Computed values

Crystal  Space group  Theory  Result
In4GaSb5  Imm2, no. 44  DFT (PBEsol)  unit cell volume 666.9 Å³; number of atoms in the cell 20
Rb2NaAlP2  Ibam, no. 72  r2SCAN+rVV10  unit cell volume 634.3 Å³; number of formula units Z 4
TaNS  P6_3mc, no. 186  r2SCAN+rVV10  unit cell volume (6 atoms) 99.36 Å³
Al3NPSb  P3m1, no. 156  DFT (PBEsol)  unit cell volume 112.5 Å³; number of formula units Z 1
CuI7  P1, no. 1  r2SCAN+rVV10  unit cell volume 296.9 Å³; number of atoms in the cell 8
CaPdIn5  P4/mmm, no. 123  r2SCAN meta-GGA  unit cell volume (7 atoms) 166.4 Å³
TiMo2Nb3C3  R3, no. 146  r2SCAN meta-GGA  unit cell volume (hexagonal axes, 27 atoms) 359.8 Å³; volume per atom 13.32 Å³
InGa2P3  P3m1, no. 156  PBEsol+D3(BJ)  unit cell volume (Z = 1) 129.5 Å³